DFT results

Fe4Ni3Pt4 [Immm] by r2SCAN meta-GGA → unit cell volume (22 atoms) 286.4 Å³